{"compound": "orthorhombic HfIrNb2O8(1 0 0) surface", "space_group": "Cmmm, #65", "system": "10.2 Å film", "method": "PBEsol+DMFT", "Sommerfeld parameter γ [mJ/(mol K²)]": 16.69}
{"compound": "monoclinic Hf2P4ScY", "space_group": "P2/m, #10", "method": "r2SCAN", "E above hull [meV/atom]": 25, "cohesive energy per atom [eV/atom]": 5.90, "density of states at the Fermi energy [per eV per atom]": 0.36, "band-structure Sommerfeld coefficient γ_band [mJ/(mol K²)]": 6.80, "mass density [g/cm^3]": 6.65, "formation energy with SOC [eV/atom]": -1.592}
{"compound": "B6P", "space_group": "R-3m", "method": "r2SCAN", "vibrational contribution to the entropy at 50 K [J/(mol K)]": 0.0, "vibrational contribution to the entropy at 100 K [J/(mol K)]": 2.8, "vibrational contribution to the entropy at 200 K [J/(mol K)]": 18.9, "vibrational contribution to the entropy at 298 K [J/(mol K)]": 43.4, "vibrational contribution to the entropy at 600 K [J/(mol K)]": 121.1, "vibrational contribution to the entropy at 1000 K [J/(mol K)]": 198.1}
{"compound": "monoclinic Ir2Zn", "space_group": "Cm, #8", "method": "r2SCAN", "E above hull [meV/atom]": 38, "cohesive energy per atom [eV/atom]": 5.36, "density of states at the Fermi energy [per eV per atom]": 0.67, "band-structure Sommerfeld coefficient γ_band [mJ/(mol K²)]": 4.74, "mass density [g/cm^3]": 17.8, "formation energy with SOC [eV/atom]": -0.125}
{"compound": "monoclinic AsGeTe3", "space_group": "P2_1/m, #11", "method": "r2SCAN+rVV10", "E above hull [meV/atom]": 52, "cohesive energy per atom [eV/atom]": 2.91, "density of states at the Fermi energy [per eV per atom]": 0.35, "band-structure Sommerfeld coefficient γ_band [mJ/(mol K²)]": 4.10, "mass density [g/cm^3]": 6.15, "formation energy with SOC [eV/atom]": 0.023}
{"compound": "orthorhombic Si6VW2", "space_group": "C222, #21", "method": "PBEsol+DMFT", "Sommerfeld parameter γ [mJ/(mol K²)]": 6.120}
{"compound": "monoclinic CFe2ScSi2Zr", "space_group": "Cm, #8", "method": "r2SCAN", "E above hull [meV/atom]": 87, "cohesive energy per atom [eV/atom]": 5.75, "density of states at the Fermi energy [per eV per atom]": 0.41, "band-structure Sommerfeld coefficient γ_band [mJ/(mol K²)]": 6.79, "mass density [g/cm^3]": 5.50}
{"compound": "trigonal C4MoSi2Ta", "space_group": "P3m1, #156", "system": "P3m1 order with 40% unlike pairs", "method": "PBEsol+DMFT", "Sommerfeld parameter γ [mJ/(mol K²)]": 9.040}
{"compound": "rhombohedral Co4Ge2Ni", "space_group": "R-3m, #166", "method": "PBEsol+DMFT", "Sommerfeld parameter γ [mJ/(mol K²)]": 35.560}
{"compound": "triclinic AlCrGd3S7", "space_group": "P1, #1", "method": "r2SCAN", "constant-volume heat capacity at 50 K [J/(mol K)]": 72, "constant-volume heat capacity at 100 K [J/(mol K)]": 162, "constant-volume heat capacity at 200 K [J/(mol K)]": 244, "constant-volume heat capacity at 298 K [J/(mol K)]": 271, "constant-volume heat capacity at 600 K [J/(mol K)]": 292, "constant-volume heat capacity at 1000 K [J/(mol K)]": 296}
{"compound": "orthorhombic Ni4SbSn3", "space_group": "Pmm2, #25", "method": "r2SCAN", "E above hull [meV/atom]": 0.0, "cohesive energy per atom [eV/atom]": 4.10, "density of states at the Fermi energy [per eV per atom]": 0.45, "band-structure Sommerfeld coefficient γ_band [mJ/(mol K²)]": 8.56, "mass density [g/cm^3]": 8.71, "formation energy with SOC [eV/atom]": -0.232}
{"compound": "monoclinic Cu2RhSc8", "space_group": "C2/m, #12", "method": "r2SCAN", "cohesive energy per atom [eV/atom]": 4.45, "density of states at the Fermi energy [per eV per atom]": 0.43, "band-structure Sommerfeld coefficient γ_band [mJ/(mol K²)]": 11.2, "mass density [g/cm^3]": 4.39}
{"compound": "Ba5Hg", "space_group": "C2/m", "method": "r2SCAN", "E above hull [meV/atom]": 14, "cohesive energy per atom [eV/atom]": 1.98, "density of states at the Fermi energy [per eV per atom]": 0.96, "band-structure Sommerfeld coefficient γ_band [mJ/(mol K²)]": 13.50, "mass density [g/cm^3]": 4.41, "formation energy with SOC [eV/atom]": -0.220}
{"compound": "orthorhombic Ca5O12Pd7", "space_group": "Pmma, #51", "method": "r2SCAN, harmonic", "r2SCAN ratio of the top to the bottom of the first phonon gap (1 if gapless)": 1, "zero-point energy (r2SCAN) [meV/atom]": 58.2, "r²SCAN-calculated S_vib at 298 K [J/(mol K)]": 502}
{"compound": "rhombohedral AlCr8HfNb2", "space_group": "R3m, #160", "method": "r2SCAN", "E above hull [meV/atom]": 212, "cohesive energy per atom [eV/atom]": 4.10, "density of states at the Fermi energy [per eV per atom]": 0.60, "band-structure Sommerfeld coefficient γ_band [mJ/(mol K²)]": 16.9, "mass density [g/cm^3]": 8.17, "formation energy with SOC [eV/atom]": 0.119}
{"compound": "monoclinic CrSe4Te2V2", "space_group": "Pc, #7", "method": "r2SCAN+rVV10", "E above hull [meV/atom]": 174, "cohesive energy per atom [eV/atom]": 3.87, "density of states at the Fermi energy [per eV per atom]": 0.23, "band-structure Sommerfeld coefficient γ_band [mJ/(mol K²)]": 4.77, "mass density [g/cm^3]": 6.03, "formation energy with SOC [eV/atom]": -0.597}